Simulation summary

| compound | space group | case | method | result |
|---|---|---|---|---|
| PbSi4C4Sn | P3m1 | +0.8% biaxial strain in the (0001) plane | rev-vdW-DF2 | density of states within about 0.2 eV of the Fermi level 0.185 states/eV per atom; energy relative to the unstrained cell 1.920 meV/atom; mean in-plane stress, positive in tension 2.623 GPa |
| AlCdZr3 | Cmcm, orthorhombic | - | r2SCAN | energy of formation 0.15 eV per atom |